perovskite-type YRh3B (space group Pm-3m) by DFT-r2SCAN (remark: the magnetic order is undecided) → net magnetic moment 0.54 μB/formula unit
monoclinic Ir1 O6 Y2 (space group P2₁/c) by r2SCAN+rVV10 → net magnetic moment 0.00 μB/formula unit
tetragonal Al2 Mg1 Pt2 (space group I4/mmm) by DFT-PBEsol → net magnetic moment 0.00 μB/formula unit
Ni3Fe (space group I4/mmm) by DFT (LDA) → net magnetic moment 4.36 μB/formula unit
orthorhombic Cu1 N2 Ti4 (space group Cmcm) by DFT-r2SCAN → net magnetic moment 0.00 μB/formula unit
Mn3Bi (space group Cmcm) by DFT-r2SCAN (remark: other calculations of this phase find no net moment) → net magnetic moment 11.99 μB/formula unit
As4S4 (space group C2/c) by r2SCAN+D4 → net magnetic moment 0.00 μB/formula unit
monoclinic Al1 Ga1 N4 Ti1 Zn1 (space group Pc) by DFT-r2SCAN → net magnetic moment 0.00 μB/formula unit
rhombohedral C1 Co1 In2 La6 (space group R3̄) by DFT-r2SCAN → net magnetic moment 0.00 μB/formula unit
tetragonal In1 Mn2 Pd9 (space group P4/mmm) by DFT-r2SCAN → net magnetic moment 9.91 μB/formula unit
tetragonal Cd1 O4 S1 (space group I4₁/a) by DFT-r2SCAN → net magnetic moment 0.00 μB/formula unit
orthorhombic Fe1 Nb1 Si1 (space group Pnma) by DFT-r2SCAN → net magnetic moment 0.00 μB/formula unit
orthorhombic Ag1 O6 Pt3 (space group Cmmm) by DFT-r2SCAN (remark: the magnetic order is undecided) → net magnetic moment 0.62 μB/formula unit
cubic Mn1 Ta18 Ti8 (space group Im3̄m) by DFT-r2SCAN → net magnetic moment 0.00 μB/formula unit
β-AgVO₃ (space group C2/m) by DFT-r2SCAN → net magnetic moment 0.00 μB/formula unit
cubic Cs2 Li1 O4 V1 (space group F4̄3m) by DFT-r2SCAN → net magnetic moment 0.00 μB/formula unit